DFT results

- Nb3TeI7 [P3m1, #156]: r²SCAN + spin-orbit coupling (remark: The undoped crystal's own electrons and holes change the coefficient by 10 μV/K or more up to 10¹⁹ per cm³ at 600 K and up to 10²⁰ at 900 K, and the second set's often at heavier doping and lower temperature too. Those values, of which some even have their sign reversed, hang on the gap, and on giving electrons and holes the same relaxation time. r2SCAN usually makes a gap too narrow. HSE06 gives these bands a gap of 1.08 eV) undoped carriers of each sign (300 K) 9.8e+14 per cm³, undoped carriers of each sign (600 K) 1.2e+18 per cm³, undoped carriers of each sign (900 K) 1.7e+19 per cm³
- TlBa2SbO6 [Fm-3m, #225]: HSE06 + spin-orbit coupling undoped carriers of each sign (900 K) 1.1e+17 per cm³
- Pb2Ti3O8 [C2/m, #12]: r²SCAN + spin-orbit coupling undoped carriers of each sign (900 K) 1.5e+15 per cm³
- Ba2ZnSbP [P2_1/m, #11]: HSE06 + spin-orbit coupling undoped carriers of each sign (600 K) 8.3e+15 per cm³, undoped carriers of each sign (900 K) 3.4e+17 per cm³
- SrSnSe2 [Cm, #8]: HSE06 + spin-orbit coupling undoped carriers of each sign (300 K) 2.9e+13 per cm³, undoped carriers of each sign (600 K) 3.2e+16 per cm³, undoped carriers of each sign (900 K) 4.8e+17 per cm³
- CuScAs2O7 [C2, #5]: r²SCAN + spin-orbit coupling (remark: The undoped crystal's own electrons and holes change the coefficient by 10 μV/K or more up to 10¹⁹ per cm³ at 600 K and up to 10²⁰ at 900 K, and the second set's often at heavier doping and lower temperature too. Those values, of which some even have their sign reversed, hang on the gap, and on giving electrons and holes the same relaxation time. r2SCAN usually makes a gap too narrow. HSE06 gives these bands a gap of 2.11 eV; The holes are so heavy that they may hop rather than move in bands, which the calculation assumes) undoped carriers of each sign (600 K) 1e+18 per cm³, undoped carriers of each sign (900 K) 1.1e+19 per cm³
- LaYO2 [R-3m, #166]: r²SCAN + spin-orbit coupling (remark: The undoped crystal's own electrons and holes change the coefficient by 10 μV/K or more up to 10²⁰ per cm³ at 300 K, up to 10²¹ at 600 K and up to 10²¹ at 900 K, and the second set's often at heavier doping and lower temperature too. Those values, of which some even have their sign reversed, hang on the overlap, and on giving electrons and holes the same relaxation time. r2SCAN can close a real gap. HSE06 gives these bands no gap) undoped carriers of each sign (300 K) 1.7e+20 per cm³, undoped carriers of each sign (600 K) 3e+20 per cm³, undoped carriers of each sign (900 K) 4.7e+20 per cm³
- AgInTe2 [Pna21]: HSE06 + spin-orbit coupling undoped carriers of each sign (600 K) 2.3e+15 per cm³, undoped carriers of each sign (900 K) 7.6e+16 per cm³
- Cu2HgSiTe3S [Cm]: HSE06 + spin-orbit coupling undoped carriers of each sign (600 K) 1.5e+16 per cm³, undoped carriers of each sign (900 K) 3.2e+17 per cm³
- half-Heusler TiRhSb: r²SCAN + spin-orbit coupling (remark: The undoped crystal's own electrons and holes change the coefficient by 10 μV/K or more up to 10¹⁹ per cm³ at 900 K, and the second set's often at heavier doping and lower temperature too. Those values hang on the gap, and on giving electrons and holes the same relaxation time) undoped carriers of each sign (600 K) 3.4e+16 per cm³, undoped carriers of each sign (900 K) 1.5e+18 per cm³
- ordered BaTe0.75Se0.25 [Cmmm, #65]: r²SCAN + spin-orbit coupling undoped carriers of each sign (900 K) 1.8e+15 per cm³
- wurtzite-stannite Ag2ZnGeS4: r²SCAN + spin-orbit coupling (remark: The undoped crystal's own electrons and holes change the coefficient by 10 μV/K or more up to 10¹⁸ per cm³ at 900 K, and the second set's often at heavier doping and lower temperature too. Those values hang on the gap, and on giving electrons and holes the same relaxation time. r2SCAN usually makes a gap too narrow. HSE06 gives these bands a gap of 1.89 eV) undoped carriers of each sign (900 K) 3.2e+16 per cm³
- PtGeSeS2 [C2/m, #12]: HSE06 + spin-orbit coupling undoped carriers of each sign (900 K) 1.1e+15 per cm³
- Ba2BiO4 [P1, #1]: HSE06 + spin-orbit coupling undoped carriers of each sign (300 K) 4.4e+14 per cm³, undoped carriers of each sign (600 K) 3.5e+17 per cm³, undoped carriers of each sign (900 K) 4e+18 per cm³
- Cd4SeS3 [R3m]: HSE06 + spin-orbit coupling undoped carriers of each sign (900 K) 1.1e+15 per cm³
- Ba2PbUO6 [Fm-3m, #225]: r²SCAN + spin-orbit coupling (remark: The undoped crystal's own electrons and holes change the coefficient by 10 μV/K or more up to 10¹⁸ per cm³ at 900 K, and the second set's often at heavier doping and lower temperature too. Those values hang on the gap, and on giving electrons and holes the same relaxation time. r2SCAN usually makes a gap too narrow. HSE06 gives these bands a gap of 2.46 eV) undoped carriers of each sign (600 K) 7.1e+16 per cm³, undoped carriers of each sign (900 K) 3.4e+18 per cm³
- ZnGa2Te4 (zinc gallium telluride) [P-42m, #111]: r²SCAN + spin-orbit coupling (remark: The undoped crystal's own electrons and holes change the coefficient by 10 μV/K or more up to 10¹⁸ per cm³ at 900 K, and the second set's often at heavier doping and lower temperature too. Those values hang on the gap, and on giving electrons and holes the same relaxation time. r2SCAN usually makes a gap too narrow. HSE06 gives these bands a gap of 1.08 eV) undoped carriers of each sign (600 K) 2e+16 per cm³, undoped carriers of each sign (900 K) 5.3e+17 per cm³
- CuGaSe2 (copper gallium diselenide) [P3m1, #156]: HSE06 + spin-orbit coupling undoped carriers of each sign (300 K) 2.1e+19 per cm³, undoped carriers of each sign (600 K) 5.8e+19 per cm³, undoped carriers of each sign (900 K) 9.7e+19 per cm³
- Zr3Ni2Pd2Sb4 [Pm, #6]: r²SCAN + spin-orbit coupling (remark: The undoped crystal's own electrons and holes change the coefficient by 10 μV/K or more up to 10²¹ per cm³ at 300 K, up to 10²¹ at 600 K and up to 10²¹ at 900 K, and the second set's often at heavier doping and lower temperature too. Those values, of which some even have their sign reversed, hang on the overlap, and on giving electrons and holes the same relaxation time. HSE06 gives these bands no gap) undoped carriers of each sign (300 K) 6.3e+20 per cm³, undoped carriers of each sign (600 K) 7.6e+20 per cm³, undoped carriers of each sign (900 K) 9.7e+20 per cm³
- LiSr2Si3 [Fddd]: HSE06 + spin-orbit coupling undoped carriers of each sign (300 K) 2.9e+19 per cm³, undoped carriers of each sign (600 K) 8.8e+19 per cm³, undoped carriers of each sign (900 K) 1.8e+20 per cm³
- TiGeTe4 [Cmc2_1, #36]: HSE06 + spin-orbit coupling undoped carriers of each sign (300 K) 1.3e+14 per cm³, undoped carriers of each sign (600 K) 1.8e+17 per cm³, undoped carriers of each sign (900 K) 3.1e+18 per cm³
- ZnIn2SnP4 [I-42m, #121]: HSE06 + spin-orbit coupling undoped carriers of each sign (900 K) 2.6e+15 per cm³
- Ta3Ga2 [P4/mbm, #127]: r²SCAN + spin-orbit coupling (remark: The undoped crystal's own electrons and holes change the coefficient by 10 μV/K or more up to 10²¹ per cm³ at 300 K, up to 10²¹ at 600 K and up to 10²¹ at 900 K, and the second set's often at heavier doping and lower temperature too. Those values hang on the overlap, and on giving electrons and holes the same relaxation time. HSE06 gives these bands no gap) undoped carriers of each sign (300 K) 6.4e+21 per cm³, undoped carriers of each sign (600 K) 6.4e+21 per cm³, undoped carriers of each sign (900 K) 6.4e+21 per cm³
- Y3Rh9Sn3Si2 [P-62m]: HSE06 + spin-orbit coupling undoped carriers of each sign (300 K) 4e+21 per cm³, undoped carriers of each sign (600 K) 4e+21 per cm³, undoped carriers of each sign (900 K) 4.1e+21 per cm³
- ordered Ga0.25Al0.75Sb [P-43m, #215]: r²SCAN + spin-orbit coupling (remark: The undoped crystal's own electrons and holes change the coefficient by 10 μV/K or more up to 10¹⁸ per cm³ at 900 K, and the second set's often at heavier doping and lower temperature too. Those values hang on the gap, and on giving electrons and holes the same relaxation time. r2SCAN usually makes a gap too narrow. HSE06 gives these bands a gap of 0.90 eV) undoped carriers of each sign (300 K) 4.3e+13 per cm³, undoped carriers of each sign (600 K) 4e+16 per cm³, undoped carriers of each sign (900 K) 5.6e+17 per cm³
- Cd3SiO5 [P4/nmm]: r²SCAN + spin-orbit coupling undoped carriers of each sign (900 K) 7.9e+15 per cm³
- Aurivillius-phase barium bismuth niobate: r²SCAN + spin-orbit coupling undoped carriers of each sign (900 K) 2e+15 per cm³
- SmCuSn [P63mc]: HSE06 undoped carriers of each sign (300 K) 3.6e+20 per cm³, undoped carriers of each sign (600 K) 3.8e+20 per cm³, undoped carriers of each sign (900 K) 4.2e+20 per cm³
- RbY2CuS4 [Cmcm, #63]: r²SCAN + spin-orbit coupling (remark: The undoped crystal's own electrons and holes change the coefficient by 10 μV/K or more up to 10¹⁸ per cm³ at 900 K, and the second set's often at heavier doping and lower temperature too. Those values hang on the gap, and on giving electrons and holes the same relaxation time. r2SCAN usually makes a gap too narrow) undoped carriers of each sign (600 K) 9.8e+14 per cm³, undoped carriers of each sign (900 K) 1.1e+17 per cm³
- BaCa2PdO5 [Immm, #71]: r²SCAN + spin-orbit coupling (remark: The undoped crystal's own electrons and holes change the coefficient by 10 μV/K or more up to 10²⁰ per cm³ at 300 K, up to 10²¹ at 600 K and up to 10²¹ at 900 K, and the second set's often at heavier doping and lower temperature too. Those values, of which some even have their sign reversed, hang on the overlap, and on giving electrons and holes the same relaxation time. r2SCAN can close a real gap. HSE06 gives these bands a gap of 1.29 eV) undoped carriers of each sign (300 K) 5e+19 per cm³, undoped carriers of each sign (600 K) 1.5e+20 per cm³, undoped carriers of each sign (900 K) 3e+20 per cm³
- BaIr4S8 [C2/m]: r²SCAN + spin-orbit coupling (remark: The undoped crystal's own electrons and holes change the coefficient by 10 μV/K or more up to 10¹⁹ per cm³ at 900 K, and the second set's often at heavier doping and lower temperature too. Those values hang on the gap, and on giving electrons and holes the same relaxation time. r2SCAN usually makes a gap too narrow. HSE06 gives these bands a gap of 1.61 eV) undoped carriers of each sign (600 K) 1.8e+16 per cm³, undoped carriers of each sign (900 K) 1.1e+18 per cm³
- Ag2S3 [Fdd2, #43]: r²SCAN + spin-orbit coupling (remark: The undoped crystal's own electrons and holes change the coefficient by 10 μV/K or more up to 10¹⁸ per cm³ at 900 K, and the second set's often at heavier doping and lower temperature too. Those values hang on the gap, and on giving electrons and holes the same relaxation time. r2SCAN usually makes a gap too narrow. HSE06 gives these bands a gap of 1.71 eV) undoped carriers of each sign (600 K) 4.5e+15 per cm³, undoped carriers of each sign (900 K) 2.5e+17 per cm³